We ran PET-OMat-S (machine-learned potential) on Hg₆Cd₃ZnS₂Te₈ (Cm) and found that its unit cell volume is 1353 Å³, its number of atoms in the cell is 40 and its volume per atom is 33.83 Å³.

When TaW2N3 (P4/mmm) is calculated with MS1, the cell volume (Z = 1) is 70.88 Å³.

We ran DFT-PBEsol on cadmium dolomite (MgCdC₂O₆) and found that its unit-cell volume (hexagonal axes) is 309.0 Å³ and its number of formula units Z is 3.

We ran DFT-PBEsol on SnPb₃MgSe₅ (R3m) and found that its cell volume (hexagonal axes) is 792.3 Å³ and its number of atoms in the cell is 30.

We ran DFT-PBEsol on Ca₂BaAs₂ (P3̄m1) and found that its cell volume V (5 atoms) is 160.3 Å³.

We ran DFT-r2SCAN on spinel trinickel tetrasulfide and found that its conventional cell volume (56 atoms) is 836.1 Å³.

When HfSi₅N₈ (I4̄) is calculated with PET-OMat-S (machine-learned potential), the cell volume (Z = 2) is 299.1 Å³.

When FeVO3F (Cc) is calculated with r2SCAN+U, the cell volume V is 254.4 Å³ and the number of atoms in the cell is 24.

When ScMgTl2 (P4/mmm) is calculated with DFT-r2SCAN, the volume of the unit cell is 91.20 Å³, the number of formula units Z is 1 and the volume per atom is 22.80 Å³.

We ran DFT-r2SCAN on Rh₂ScSb (Fm3̄m) and found that its unit-cell volume is 264.3 Å³, its number of atoms in the cell is 16 and its volume per atom is 16.52 Å³.

When In₄SrBaO₈ (Pm) is calculated with DFT-r2SCAN, the unit cell volume is 214.7 Å³ and the number of atoms in the cell is 14.

When RuNi2Si6 (P-3m1) is calculated with DFT-PBEsol, the cell volume V (Z = 1) is 122.4 Å³ and the volume per atom is 13.60 Å³.

When SnCd₂Mg (P4/mmm) is calculated with DFT-r2SCAN, the volume of the conventional unit cell is 90.40 Å³, the number of atoms in the cell is 4 and the volume per atom is 22.60 Å³.

We ran r2SCAN+rVV10 on CaIn2Se4 (Fddd) and found that its unit cell volume (224 atoms) is 6169 Å³.

When PtTe (P6₃/mmc) is calculated with MACE-MPA-0 (machine-learned potential), the volume of the unit cell (4 atoms) is 90.46 Å³.

When dialuminum triselenide (I4₁md) is calculated with MACE-MPA-0 (machine-learned potential), the conventional cell volume is 568.7 Å³, the number of formula units Z is 4 and the volume per atom is 28.43 Å³.

We ran r2SCAN+rVV10 on GaAuSrBa (F4̄3m) and found that its unit cell volume (16 atoms) is 480.3 Å³.

When SrB₄S₇ (Pmn2₁) is calculated with DFT-r2SCAN, the conventional cell volume (24 atoms) is 387.8 Å³.

We ran DFT-r2SCAN on Sc₂AsSe (Pmmn) and found that its conventional cell volume (Z = 2) is 164.6 Å³.

When In₂Sb₂Se₃Te₃ (Cm) is calculated with rev-vdW-DF2, the cell volume is 598.4 Å³, the number of atoms in the cell is 20 and the volume per atom is 29.92 Å³.

We ran MACE-MPA-0 (machine-learned potential) on In₂ZnSiO₆ (P6̄m2) and found that its unit-cell volume is 122.2 Å³ and its number of formula units Z is 1.

When Ta₃NaK₂O₉ (P3̄m1) is calculated with DFT-PBEsol, the conventional cell volume is 188.7 Å³ and the number of formula units Z is 1.

We ran SevenNet-l3i5 (machine-learned potential) on NiPdGe₂ (Pmn2₁) and found that its unit cell volume (Z = 2) is 120.9 Å³ and its volume per atom is 15.12 Å³.

We ran DFT-PBEsol on Ba₃Se₂Te (P3̄m1) and found that its unit cell volume (Z = 1) is 223.4 Å³ and its volume per atom is 37.24 Å³.